Task: estimate the r2SCAN meta-GGA result for IrTiSrO6 [P312, No. 149] (at a temperature of 300 K).
Answer: wavenumber below which modes carry 50% of the heat in a polycrystal with 100 nm grains 64 cm^-1 and wavenumber below which modes carry 90% of the heat in a polycrystal with 100 nm grains 156 cm^-1

Q: What does r2SCAN+U give for Cu2MgO3 [Cmmm]?
A: The magnetic moment per atom is 0.00 Bohr magnetons per atom.

Q: What does r2SCAN meta-GGA give for Sr2PtGa [P21/m]?
A: The (ρλ)_max (worst transport axis) is 67.1 ×10⁻¹⁶ Ω m² and the spin polarization of the current is -20 %.

Q: What does r2SCAN with HSE06 band edges give for a magnesium interstitial (Mg_i) in 6H-rubidium magnesium trifluoride (in the growth limit that most favours this defect) (remark: further charges may be stable)?
A: The defect formation energy at the valence band maximum (q = +2) is -8.90 eV, the defect formation energy at the valence band maximum (q = +1) is -2.10 eV and the defect formation energy at the valence band maximum (q = 0) is 6.00 eV.

Q: What does r2SCAN meta-GGA give for MgBiBaF7 [P21/c, No. 14]?
A: The EFG Vzz (Ba) is -7.54 ×10²¹ V/m², the ηQ(Ba) is 0.67, the absolute value of eQV_zz/h at the barium nucleus is 43.0 MHz, the frequency of the uppermost Ba NQR line is 23.1 MHz, the EFG Vzz (Bi) is 10.8 ×10²¹ V/m² and the ηQ(Bi) is 0.54.

Task: estimate the r2SCAN meta-GGA result for MnFeRu2 [P4/mmm].
Answer: enthalpy of formation -0.02 eV per atom

Task: estimate the r2SCAN+U shifted to the HSE06 gap result for Cr2MnKO8 [P-1, No. 2].
Answer: computed absorption edge offset above Eg 0.07 eV, photon energy at which the direct absorption coefficient reaches 10 μm⁻¹ 2.70 eV, direct absorption coefficient at 589 nm 0.00 per μm and theoretical maximum power conversion efficiency of a 0.5 μm thick solar cell from direct absorption 5.3 %

Q: What does r2SCAN+U give for VUBa2O6 [R-3m, No. 166]?
A: The distance to the convex hull is 0.0 meV/atom and the density ρ is 7.47 g/cc.